DFT results

GGA-PBEsol run on LaCo [R-3m] finished: formation energy per atom = -0.1 eV atom⁻¹
GGA-PBEsol run on B2AsSb [R3m] finished: formation energy per atom = 0.2 eV atom⁻¹
BEEF-vdW run on ordered PbSnS0.5Se1.5 [P4mm] finished: formation energy per atom = -0.5 eV atom⁻¹
SCAN+rVV10 run on ordered HgPbAs0.5PSb0.5 [C2] finished: formation energy per atom = 0.2 eV atom⁻¹
r²SCAN run on Ba2AgPuO6 [C2/m] finished: formation energy per atom = -2.5 eV atom⁻¹
r²SCAN+rVV10 run on TlGaGeTe3 [Cmcm] finished: formation energy per atom = -0.3 eV atom⁻¹
GGA-PBEsol run on In5Al3N4Sb4 [R3m] finished: formation energy per atom = 0.0 eV atom⁻¹
GGA-PBEsol run on β-V2N [P-31m] finished: formation energy per atom = -1.1 eV atom⁻¹; vs measured: formation enthalpy = -264.5 kJ/mol, or -0.9138 eV/atom (298 K)